{"formula": "orthorhombic intermetallic NbW₄Mo₃", "sg": "Pmmm, orthorhombic", "xc": "r²SCAN", "ΔE_hull [meV per atom]": 28, "cohesive energy Ec [eV per atom]": 6.93, "electronic DOS g(EF) [per eV per atom]": 0.42, "unrenormalized Sommerfeld coefficient γ0 [mJ/(mol K²)]": 7.92, "ρ_calc [g/cm³]": 14.45, "heat of formation with spin-orbit effects included [eV per atom]": -0.020}
{"formula": "orthorhombic intermetallic Sc₆NbIn₅", "sg": "Cmmm, orthorhombic", "xc": "r²SCAN", "ΔE_hull [meV per atom]": 29, "cohesive energy Ec [eV per atom]": 4.01, "electronic DOS g(EF) [per eV per atom]": 0.73, "unrenormalized Sommerfeld coefficient γ0 [mJ/(mol K²)]": 20.8, "ρ_calc [g/cm³]": 5.90}